When Li2PdO2 in Immm is calculated with AMSET without the carriers' screening of phonons (r2SCAN's bands fitted to HSE06's, with spin-orbit coupling), the mobility of holes at 600 K by AMSET is 4 cm²/(V s), the peak power factor with holes at 600 K by AMSET is 9.7 μW/(cm K²), the Seebeck coefficient with 10¹⁹ holes per cm³ at 600 K by AMSET is 545 μV/K, the peak figure of merit with holes at 600 K for an assumed lattice is 0.46, the mobility of holes at 600 K by AMSET along the second-best axis is 3 cm²/(V s) and the rate at which polar phonons scatter holes in the pure crystal at 600 K is 245.3 per ps.
When α-potassium nitrate in Pnma, No. 62 is calculated with AMSET without the carriers' screening of phonons (r2SCAN's bands fitted to HSE06's, with spin-orbit coupling), the mobility of holes at 600 K by AMSET is 0.0 cm²/(V s), the peak power factor with holes at 600 K by AMSET is 0.5 μW/(cm K²), the Seebeck coefficient with 10¹⁹ holes per cm³ at 600 K by AMSET is 617 μV/K, the peak figure of merit with holes at 600 K for an assumed lattice is 0.03, the mobility of holes at 600 K by AMSET along the second-best axis is 0.0 cm²/(V s) and the rate at which polar phonons scatter holes in the pure crystal at 600 K is 2650.9 per ps.
When Cd<sub>2</sub>SeS in P3m1, No. 156 is calculated with AMSET without the carriers' screening of phonons (r2SCAN's bands fitted to HSE06's, with spin-orbit coupling), the mobility of holes at 600 K by AMSET is 9 cm²/(V s), the peak power factor with holes at 600 K by AMSET is 6.0 μW/(cm K²), the Seebeck coefficient with 10¹⁹ holes per cm³ at 600 K by AMSET is 384 μV/K, the peak figure of merit with holes at 600 K for an assumed lattice is 0.25, the mobility of holes at 600 K by AMSET along the second-best axis is 11 cm²/(V s) and the rate at which polar phonons scatter holes in the pure crystal at 600 K is 212.1 per ps.
When AlCdSbSe in I2<sub>1</sub>2<sub>1</sub>2<sub>1</sub>, No. 24 (temperature: 600, bands: hse06, carriers: holes, doping: 19) is calculated with AMSET without the carriers' screening of phonons (r2SCAN's bands fitted to HSE06's, with spin-orbit coupling), the mobility of holes at 600 K by AMSET is 23 cm²/(V s), the mobility of holes at 600 K by AMSET along the second-best axis is 29 cm²/(V s), the share of polar phonons in the pure crystal's scattering of holes at 600 K is 93 %, the rate at which polar phonons scatter holes in the pure crystal at 600 K is 119.4 per ps, the mobility with 10¹⁹ holes per cm³ at 600 K by AMSET is 19 cm²/(V s) and the conductivity with 10¹⁹ holes per cm³ at 600 K by AMSET is 30 S/cm.
When ZnCdGe<sub>2</sub>As<sub>4</sub> in I-4, No. 82 is calculated with AMSET without the carriers' screening of phonons (r2SCAN's bands fitted to HSE06's, with spin-orbit coupling), the mobility of holes at 600 K by AMSET is 159 cm²/(V s), the Seebeck coefficient with 10¹⁹ holes per cm³ at 600 K by AMSET is 358 μV/K, the mobility of holes at 600 K by AMSET along the second-best axis is 149 cm²/(V s), the rate at which polar phonons scatter holes in the pure crystal at 600 K is 21.8 per ps, the share of polar phonons in the pure crystal's scattering of holes at 600 K is 86 % and the conductivity with 10¹⁹ holes per cm³ at 600 K by AMSET is 166 S/cm.